Computed values

SrZn2SiAs (I4mm, No. 107) was studied in PET-OMAD-S (machine-learned potential), where its lowest Γ-point phonon frequency excluding acoustic modes (imaginary reported as negative) equals 67.93 cm⁻¹.
Within WC, CsLiSnBr4Cl2 (C2, No. 5) is found to have a lowest Γ-point phonon frequency excluding acoustic modes (imaginary reported as negative) of 25.84 cm⁻¹.
NaLuO2 (P63/mmc, No. 194) was studied in N12, where its lowest Γ-point phonon frequency excluding acoustic modes (imaginary reported as negative) equals 32.44 cm⁻¹, its orientationally averaged electronic relative permittivity ε_r,∞ equals 3.449, its long-wavelength index of refraction (isotropic average) equals 1.857 and its Δn (n_e − n_o) equals -0.225.
Within PET-MAD-S 1.6 (machine-learned potential), Ba2ZrPbO6 (I4/m, No. 87) is found to have a lowest Γ-point phonon frequency excluding acoustic modes (imaginary reported as negative) of -25.99 cm⁻¹.
Ga2Y2BN5 (Imm2, No. 44) was studied in HSE06 hybrid DFT, where its lowest Γ-point phonon frequency excluding acoustic modes (imaginary reported as negative) equals -575.6 cm⁻¹.
CV2 (P-3m1, No. 164) ([0001]–[1-100] shear strain: +3.6%) was studied in HSE06 hybrid DFT, where its lowest Γ-point phonon frequency excluding acoustic modes (imaginary reported as negative) equals 198.1 cm⁻¹.
L12 Pt3Pb (Pm-3m) was studied in vdW-DF2, where its lowest Γ-point phonon frequency excluding acoustic modes (imaginary reported as negative) equals 52.36 cm⁻¹.
Within rev-vdW-DF2, AuSeH (P-1) is found to have a lowest Γ-point phonon frequency excluding acoustic modes (imaginary reported as negative) of 49.22 cm⁻¹.
SrRuZnH6 (R3m) was studied in HSE06 hybrid DFT, where its lowest Γ-point phonon frequency excluding acoustic modes (imaginary reported as negative) equals 63.16 cm⁻¹.
ordered Cd0.6Zn0.4Se0.6S0.2Te0.2 (Cm, No. 8) was studied in HSE06 hybrid DFT, where its lowest Γ-point phonon frequency excluding acoustic modes (imaginary reported as negative) equals 35.58 cm⁻¹.
FeB2O4 (C2/c, No. 15) was studied in r2SCAN meta-GGA (remark: not the ground state), where its lowest Γ-point phonon frequency excluding acoustic modes (imaginary reported as negative) equals 193.6 cm⁻¹.
KAsF6 (R-3) (-1.5% uniaxial strain along [0001]) was studied in r2SCAN meta-GGA, where its lowest Γ-point phonon frequency excluding acoustic modes (imaginary reported as negative) equals 61.86 cm⁻¹, its orientationally averaged electronic relative permittivity ε_r,∞ equals 1.975, its long-wavelength index of refraction (isotropic average) equals 1.405 and its Δn (n_e − n_o) equals 0.013.
B3As2Sb (P-4m2) was studied in HSE06 hybrid DFT, where its lowest Γ-point phonon frequency excluding acoustic modes (imaginary reported as negative) equals 97.19 cm⁻¹.
Within rVV10, ZrSn2Se4Te2 (P3m1, No. 156) is found to have a lowest Γ-point phonon frequency excluding acoustic modes (imaginary reported as negative) of 15.20 cm⁻¹.
Ti6ZnSn (Pm-3) was studied in DFT (PBEsol), where its lowest Γ-point phonon frequency excluding acoustic modes (imaginary reported as negative) equals 120.8 cm⁻¹, its electron-phonon coupling strength λ equals 0.561 and its 300 K electron mean free path equals 2.181 nm.
Within DFT (PBEsol), ordered TlCd0.5Zn0.5F3 (P4/mmm, No. 123) ((001) biaxial strain, ε = -1.2%) (remark: doubtful: two programs disagree under PBEsol) is found to have a lowest Γ-point phonon frequency excluding acoustic modes (imaginary reported as negative) of -54.22 cm⁻¹.